[r²SCAN+U] rhombohedral Co2Ti3Nb(PO4)6 (R3): magnetic moment = 0.00 μB per formula unit
[r²SCAN] orthorhombic NiGaAlO4 (Imma): magnetic moment = 0.00 μB per formula unit
[r²SCAN] orthorhombic PbBiO2Br (Amm2): magnetic moment = 0.00 μB per formula unit
[r²SCAN] monoclinic YFe3RhAs12 (P21/m): magnetic moment = 0.00 μB per formula unit